Task: estimate the r²SCAN result for WMnNi6 in P4/mmm, tetragonal.
Answer: elastic stiffness C11 320 GPa, elastic stiffness C12 168 GPa, elastic stiffness C13 174 GPa, elastic stiffness C33 306 GPa, elastic stiffness C44 143 GPa and elastic stiffness C66 140 GPa